DFT results

Calculations on OsCsBr6 [R-3m] with rSCAN yield a largest local spin magnetic moment μ_spin of 2.081 μB.

With r2SCAN, we obtain for Al2CaSb2O7 [R32] an energy above the convex hull of 54 meV atom⁻¹, a crystal binding energy relative to isolated atoms of 5.36 eV atom⁻¹, a ρ_calc of 4.10 g/cc and a formation energy with SOC of -2.501 eV atom⁻¹.

Calculations on Nb4Sr2Li2O13 [I4/mmm] with r2SCAN yield a shortest Nb–O distance of 1.87 Å, a shortest Li–O distance of 2.05 Å and a shortest Sr–O distance of 2.70 Å.

With r²SCAN+rVV10, we obtain for BiSnRb3Sb2 [Cm] an electronic density of states at the Fermi level N(E_F) of 0.029 per eV per atom.

With r2SCAN, we obtain for ZnCr5Se8 [F-43m] (at 300 K) a 3rd-order/2nd-order force ratio in percent for thermal displacements with classical statistics of 19, a percentage share of four-phonon interactions in the scattering of heat-conducting phonons of 5 and a percentage of κ_lat carried by phonon coherences of 4.

With HSE06, we obtain for Tl4PbPu3O12 [Im-3m] a theoretical E_g of 2.02 eV.

Calculations on AlIn3AsP3 [Pmm2] with HSE06 yield a minimum optical phonon frequency ω_min at the Γ point (imaginary modes negative) of 66.42 cm⁻¹.

Calculations on In4Se3 [Pnnm] (at a temperature of 300 K) with r²SCAN+rVV10 yield a lattice thermal conductivity along the a axis within a single 100 nm grain of 0.47 W/(m·K), a lattice contribution to the thermal conductivity along b within one grain of size 100 nm of 0.44 W/(m·K) and a phonon thermal conductivity in the c direction inside one 100 nm grain of 0.92 W/(m·K).

Calculations on Al5SrBa4Ge [P-6m2] with r2SCAN yield an average net Bader charge per Ba atom of 1.05 e, an average net Bader charge per Sr atom of 1.29 e, an average net Bader charge per Al atom of -0.66 e and an average net Bader charge per Ge atom of -2.20 e.

With LDA, we obtain for Ta2Nb7 [C2/m] (at 6 GPa) a theoretical E_g of 0.00 eV.

Calculations on Nb2Ti4C3As3 [C2/c] with r2SCAN yield an electron occupation of the 3d subshell per titanium atom of 2.8, a titanium 3d band centre (filled states only, Fermi level at zero) of -2.60 eV, an electron occupation of the 4d subshell per niobium atom of 4.1, an electron occupation of the 2p subshell per carbon atom of 3.3, a carbon 2p band centre (filled states only, Fermi level at zero) of -3.63 eV and an electron occupation of the 4s subshell per arsenic atom of 1.6.

Calculations on SnNbY [P4/nmm] with HSE06 (remark: doubtful: it includes the strain energy of another functional's geometry) yield a heat of formation of -0.56 eV atom⁻¹.

With r²SCAN+rVV10, we obtain for BaGe2Br6 [C2/m] a shortest Ge–Br distance of 2.49 Å and a shortest Ba–Br distance of 3.27 Å.

Calculations on Pb3CuMn2Sc3 [Amm2] with PET-OMat-S (machine-learned potential) (remark: doubtful: the cell and its end members may not have kept one structure) yield a mixing energy relative to ScCuPb and ScMnPb in the P-62m structure of 8.146 meV atom⁻¹.

Calculations on Na2TeF6 [P-31m] with r2SCAN yield an energy above the convex hull of 64 meV atom⁻¹, a crystal binding energy relative to isolated atoms of 3.63 eV atom⁻¹, a ρ_calc of 3.69 g/cc and a formation energy with SOC of -2.541 eV atom⁻¹.

Calculations on Ga2NiTi2 [P4/mbm] with r2SCAN yield an absolute value of the nuclear quadrupole coupling constant of nickel of 12.1 MHz, a highest NQR transition frequency for Ni of 6.06 MHz, a zz component of the Ga electric-field-gradient tensor in its principal axis system of 3.97 ×10²¹ V/m², a quadrupole asymmetry parameter for gallium of 0.85, an absolute value of the nuclear quadrupole coupling constant of gallium of 16.4 MHz and a highest NQR transition frequency for Ga of 9.14 MHz.

With r2SCAN, we obtain for Ti2FeNi9 [P4/mmm] a bare plasma frequency ω_pl of 2.58 eV, a root mean square (RMS) electron velocity on the Fermi surface of 2.90 ×10⁵ m/s, an interconnect figure of merit ρλ of 29.5 ×10⁻¹⁶ Ω m², a ħω_p,min of 2.41 eV, a largest principal plasma frequency of 2.66 eV and a ρ_0λ along the best axis of 26.4 ×10⁻¹⁶ Ω m².

Calculations on Ti4PAsBiSb [P2/m] with MACE-MPA-0 (machine-learned potential) yield a minimum optical phonon frequency ω_min at the Γ point (imaginary modes negative) of 60.73 cm⁻¹.

With r2SCAN, we obtain for GaNi2Mn [P4/mmm] a minimum optical phonon frequency ω_min at the Γ point (imaginary modes negative) of 169.9 cm⁻¹.

With r2SCAN, we obtain for AlHfSi [Cmcm] a L* of 75, a colour parameter a* of 0.00, a b* of -5 and a CIELAB chroma C* of 5.

With r2SCAN, we obtain for CdSc2O4 [R3m] a mean atomic volume of 13.4 Å^3/atom.

Calculations on Al4CuNi3Y2 [P-4m2] with r2SCAN yield an interband imaginary permittivity ε″ at 0.5 eV of 93, an interband imaginary permittivity ε″ at 0.75 eV of 40, an interband imaginary permittivity ε″ at 1 eV of 23, an interband imaginary permittivity ε″ at 1.25 eV of 17, an interband imaginary permittivity ε″ at 1.5 eV of 15 and an interband imaginary permittivity ε″ at 2 eV of 12.

Calculations on gamma-GaSe [R3m] with r²SCAN+rVV10 yield an energy above the convex hull of 0.0 meV atom⁻¹, a crystal binding energy relative to isolated atoms of 3.54 eV atom⁻¹ and a ρ_calc of 5.04 g/cc. Experiment gives GaSe (hexagonal) a density of 5.03 g/cm³ (300 K).

Calculations on Nb2CuC [P63/mmc] with r2SCAN yield an average net Bader charge per Nb atom of 1.34 e, an average net Bader charge per Cu atom of -0.80 e and an average net Bader charge per C atom of -1.89 e.